First-principles data

Formula; Symmetry; Method; Computed gap of one spin [eV]
gadolinium bismuth rhodium oxide (Gd3BiRh4O14); #166; HSE06; 0.61